compound, space group, functional, spin magnetic moment of Cr [μ_B]
cubic Cr₂₃C₆, Fm3̄m, HSE, 3.62